## tetragonal Zn₇IrCa₂ (P4̄m2, tetragonal)
r²SCAN results
DOS at the Fermi level: 0.36 per eV per atom

## monoclinic Ti₇Zr₅O₂₄ (Pc, monoclinic), point defect F_O, under growth conditions most conducive to the defect, on the 2a site at (0.28, 0.18, 0.07)
r²SCAN with HSE06 band edges results
remark: further charges may be stable
formation energy in the +1 charge state with the Fermi level at the valence band maximum: -3.67 eV

## Y2FeRu3 (R-3m)
r²SCAN results
computed bandgap energy: 0.00 eV

## orthorhombic Ti₂HfAs (Cmcm, orthorhombic)
r²SCAN results
ρ × λ (worst axis): 52.4 ×10⁻¹⁶ Ω m²

## tetragonal BiNaTeS (P4/nmm, tetragonal), neutral point defect V_Te
r²SCAN+rVV10 results
change in net magnetic moment per vacancy: 0.00 Bohr magnetons

## trigonal MoTa₂Se₄Te₂ (P3m1, trigonal), neutral point defect V_Se (site 1 of 4), 36-atom supercell
r²SCAN+rVV10 results
remark: doubtful: the cells may differ in a second way, such as a distortion that only some of them made, so their differences needn't come from the stated change
electronic DOS in a window of about ±0.4 eV centered on the Fermi energy: 0.403 states/eV per atom

## Hf2Zr2C3 (P-1)
GGA-PBEsol results
electronic DOS in a window of about ±0.4 eV centered on the Fermi energy: 0.336 states/eV per atom

## monoclinic V₂TiO₆ (C2/m, monoclinic)
r²SCAN+U results
elastic stiffness C46: 26.9 GPa